In2GeSe4 [C2/m], Al on Ge's site
functional: a hydrogen-like model (on r2SCAN+rVV10's band mass)
remark: a hydrogen-like estimate
HSE06 donor ionization energy: 0.00 eV
deepest defect transition level measured from the nearer of the VBM and CBM (HSE06): 0.00 eV

GeSe₂ [Fdd2], H at an interstitial site (Hᵢ)
functional: the study of a defect in HSE06 (with r2SCAN's lattice and size correction)
HSE06 donor ionization energy: 0.84 eV
defect acceptor charge transition level (CTL) relative to EV from the HSE06 hybrid functional: 1.71 eV
deepest defect transition level measured from the nearer of the VBM and CBM (HSE06): 0.84 eV
HSE06 ΔE_form(H_i, q = +1) at the top of the valence band with the chemical potential taken from H₂ gas: 0.00 eV